Calculated properties

Compound & Space group & System & Functional & Calculated density [g/cm3] & Cohesive energy (E$_{coh}$) [eV atom⁻¹] & observed \\
\hline
Ag$_2$CdSnSe$_4$ & Pmn2$_1$ & no spin & r²SCAN+rVV10 & 5.76 & 3.13 & Ag2CdSnSe4 (orthorhombic, Cmc21): density = 5.821 g/cm³ (calculated from X-ray cell) \\